Crystal, Space group, Case, Method, r2SCAN-based isotropic Migdal–Eliashberg critical temperature corrected for spin-orbit interaction where applicable [K]
Sc2NbMo2C4H, R3m, spin-orbit: if heavy, isotropic Eliashberg theory in r2SCAN, 9.4
Zr2Cd3, I4/mmm, spin-orbit: if heavy, isotropic Eliashberg theory in r2SCAN, 2.3
ScS, P63/mmc, -, isotropic Eliashberg theory in r2SCAN, 0.0
ZrNb2, P4/nmm, -, isotropic Eliashberg theory in r2SCAN, 17.4